Calculated properties

formula; symmetry; system; functional; result
ScCdNi4; F-43m; +1% uniaxial strain along [001]; DFT (PBEsol); min. optical phonon freq. at Γ (imag. as negative) 130.4 1/cm
ZrRuTe; F-43m; -; PET-MAD-S 1.6 (machine-learned potential); min. optical phonon freq. at Γ (imag. as negative) 180.1 1/cm
BaAlGaSe₄; Ama2, #40; uniaxial strain ε = +1.5% along [001]; r2SCAN meta-GGA; "min. optical phonon freq. at Γ (imag. as negative) 36.02 1/cm; mean electronic dielectric constant ε∞ 4.997; isotropically averaged refractive index n(λ → ∞) 2.235"
Sc₂HfN; Immm, #71; (001)-plane biaxial strain: -1.2%; r2SCAN meta-GGA; min. optical phonon freq. at Γ (imag. as negative) 163.8 1/cm
KAs4O6Cl; P6/mmm; -; DFT (PBEsol); min. optical phonon freq. at Γ (imag. as negative) 11.66 1/cm
α-germanium telluride; R3m, #160; uniaxial strain ε = +0.5% along [11̄00]; MACE-MPA-0 (machine-learned potential); min. optical phonon freq. at Γ (imag. as negative) 106.0 1/cm
MgBi₂Te₄; R3̄m, #166; -; rVV10; min. optical phonon freq. at Γ (imag. as negative) 28.44 1/cm
HfZr₅Rh₄Cu₂; I4mm, #107; -; DFT (PBEsol); min. optical phonon freq. at Γ (imag. as negative) 47.12 1/cm